Calculated properties

hexagonal CaMg₂Al₆O₁₂ in P-6, No. 174 | r²SCAN | shortest Al–O bond length 1.86 Å | shortest Mg–O bond length 2.09 Å | shortest Ca–O bond length 2.39 Å
Rb2CrSnCl6 in C2/m | r²SCAN+U+rVV10 | shortest Cr–Cl bond length 2.42 Å | shortest Sn–Cl bond length 2.76 Å | shortest Rb–Cl bond length 3.27 Å
monoclinic Ca₂LaBiO₆ in P2₁/c, No. 14 | r²SCAN | shortest Bi–O bond length 2.09 Å | shortest La–O bond length 2.32 Å | shortest Ca–O bond length 2.33 Å
tetragonal Fe₄Pd₁₅Sb in P4/mmm, No. 123 | r²SCAN | shortest Fe–Pd bond length 2.72 Å | smallest palladium–palladium separation d_min 2.72 Å | shortest Pd–Sb bond length 2.76 Å
rhombohedral NpPuO₄ in R-3m, No. 166 | r²SCAN | shortest Np–O bond length 2.33 Å | shortest Pu–O bond length 2.33 Å
SrAu9Sn2 in R-3m | r²SCAN | smallest gold–gold separation d_min 2.80 Å | shortest Au–Sn bond length 2.98 Å | shortest Sr–Au bond length 3.28 Å
K2Ca3F8 in C2/m | r²SCAN | shortest Ca–F bond length 2.22 Å | shortest K–F bond length 2.61 Å
cubic PtAsTe in P2₁3, No. 198 | r²SCAN | shortest Pt–As bond length 2.56 Å | shortest As–Te bond length 2.69 Å
monoclinic TlCdCoCl₅ in C2/c, No. 15 | r²SCAN+U+rVV10 | shortest Co–Cl bond length 2.27 Å | shortest Cd–Cl bond length 2.50 Å | shortest Tl–Cl bond length 3.10 Å
orthorhombic Ba₂BiScTi₂O₉ in Cmmm, No. 65 | r²SCAN | shortest Ti–O bond length 1.92 Å | shortest Sc–O bond length 2.00 Å | shortest Bi–O bond length 2.75 Å | shortest Ba–O bond length 2.82 Å
trigonal Ti₃PoCl₇ in P3m1, No. 156 | r²SCAN+U+rVV10 | shortest Ti–Cl bond length 2.44 Å | shortest Ti–Po bond length 2.82 Å
Pt2AgZn2 in P4/mbm | r²SCAN | shortest Pt–Zn bond length 2.55 Å | smallest silver–silver separation d_min 2.83 Å
hexagonal La₃ZnAl₃Ge₂ in P-62m, No. 189 | r²SCAN | shortest Zn–Al bond length 2.76 Å | shortest Al–Ge bond length 2.93 Å | shortest La–Zn bond length 2.98 Å
tetragonal Ba₂MgGa₃Ge₄ in P-4m2, No. 115 | r²SCAN | shortest Ga–Ge bond length 2.58 Å | shortest Mg–Ge bond length 2.74 Å | shortest Ba–Ge bond length 3.44 Å
tetragonal La₂Pt₆SiB in I4mm, No. 107 | r²SCAN | shortest Pt–B bond length 2.12 Å | shortest Pt–Si bond length 2.30 Å | shortest La–Pt bond length 2.96 Å
monoclinic C₆H₁₇Ag₂N₃O₅S₂ in P2₁, No. 4 | r²SCAN+rVV10 | shortest O–H bond length 0.98 Å | shortest N–H bond length 1.02 Å | shortest C–H bond length 1.09 Å | shortest C–O bond length 1.25 Å | shortest C–S bond length 1.83 Å | shortest Ag–N bond length 2.32 Å